r2SCAN+rVV10 run on YLaCs2Se4 [No. 10] finished: electrons per atom (filled shells, Se 4p) = 4.9, band centre from the valence band top (filled shells, Se 4p) = -1.24 eV
r2SCAN+rVV10 run on CoAl(110) in contact with Al-terminated AlB2(0001) finished: work of separation = 3.45 J/m², work of adhesion (at most twice the metal's surface energy) = 3.45 J/m², contact angle = 73 degrees, spacing = 1.82 Å
r2SCAN+U run on TiNbSbO6 [P-1], neutral O vacancy finished: change of the net moment by a vacancy = 0.00 μB
SevenNet-0 (machine-learned potential) run on FeCo7 [Pmmm] finished: volume = 10.9 Å³ per atom
r2SCAN run on AlMo2C [No. 160], Ta_Mo (site 2 of 2), 1/14 substitution finished: substitution energy = -0.74 eV
HSE06 run on β-Ga2O3 [C2/m], Fe on Ga's site (remark: another spin is within 0.1 eV) finished: net spin moment (charge +1) = 4 μB
PET-OMAD-S (machine-learned potential) run on kesterite copper zinc germanium sulfide [No. 82] finished: mean lattice thermal conductivity at 300 K = 9.589 W/(m K), lattice thermal conductivity across the c axis at 300 K = 9.585 W/(m K), lattice thermal conductivity along the c axis at 300 K = 9.596 W/(m K), mean lattice thermal conductivity at 300 K with a single isotope of each element = 9.722 W/(m K)
r2SCAN run on SnPb3S4 [No. 15] finished: energy of formation = -0.60 eV per atom
r2SCAN run on ordered BeHg0.5Zn0.5Te2 [No. 156] finished: mean electron mass = 0.15 electron masses
HSE12s+SOC run on BiLi5F8 [No. 12] finished: calculated smallest direct gap = 5.733 eV
optB88-vdW run on GaAuS2 [No. 122] finished: lowest optical phonon at the zone centre (negative if imaginary) = -25.72 cm⁻¹
r2SCAN run on Ag3BO3 (silver orthoborate) [No. 167] finished: rms displacement along one axis at 298 K (Ag) = 0.146 Å, rms displacement along one axis at 298 K (B) = 0.129 Å, rms displacement along one axis at 298 K (O) = 0.158 Å